Simulation summary

At the r²SCAN level, BaB2S4 (Cc, monoclinic) shows an electron m* at 8° relative to the a axis of 0.77 m₀, a me* (8° from c*) of 1.4 m₀ and an electron effective mass along b of 4.2 m₀.

At the r²SCAN+U level, VO2 (Imm2) shows an effective mass of electrons along the crystallographic a axis of 2.0 m₀, an electron effective mass along b of 8.3 m₀ and an electron effective mass along the c axis of 33 m₀.